Calculated properties

Calculations on Ag4BrCl2F in Pmn21 with r2SCAN+rVV10 yield an abs(CQ) for Cl of 13.7 MHz, a highest Cl NQR frequency of 7.70 MHz, a principal EFG component Vzz at the F site of -3.75 ×10²¹ V/m² and a fluorine electric field gradient (EFG) asymmetry parameter of 0.80.
With r2SCAN with HSE06 band edges, we obtain for a missing Ba atom in Ba4N4Ti in P-1 (2i site at (0.25, 0.73, 0.46)) an unpaired-electron count n_unp at a net charge of -2 of 0.00.